r²SCAN+rVV10 predicts that hexagonal LaC9 [P6/mmm] has a conventional cell volume of 452.0 Å³ and a number of atoms in the cell of 40.
r²SCAN+rVV10 predicts that Mg4SnS3Te2 [R3m] has a unit cell volume (hexagonal axes, Z = 3) of 661.3 Å³.